Q: What does DFT-r2SCAN give for the 99Ru Mössbauer resonance in La3RuIn in #2?
A: The Ru Mössbauer shift δ (w.r.t. Ru metal) is -0.05 mm/s, the eQV_zz(Ru) is -1.36 mm/s and the EFG asymmetry (Ru) is 0.75.

Q: What does DFT-r2SCAN give for the 99Ru Mössbauer resonance in Y3Ru2Ge7 in #65?
A: The Ru Mössbauer shift δ (w.r.t. Ru metal) is -0.29 mm/s, the eQV_zz(Ru) is -0.21 mm/s, the electric field gradient Vzz at Ru is -2.68 ×10²¹ V/m² and the EFG asymmetry (Ru) is 0.66.

Q: What does DFT-r2SCAN give for the 99Ru Mössbauer resonance in PuRuSi in #62?
A: The Ru Mössbauer shift δ (w.r.t. Ru metal) is -0.20 mm/s, the eQV_zz(Ru) is 0.29 mm/s, the electric field gradient Vzz at Ru is 3.74 ×10²¹ V/m² and the EFG asymmetry (Ru) is 0.43.

Task: estimate the DFT-r2SCAN result for the 99Ru Mössbauer resonance in Ca2CrRuO6 in #12.
Answer: Ru Mössbauer shift δ (w.r.t. Ru metal) 0.01 mm/s, eQV_zz(Ru) -0.03 mm/s, electric field gradient Vzz at Ru -0.36 ×10²¹ V/m² and EFG asymmetry (Ru) 0.94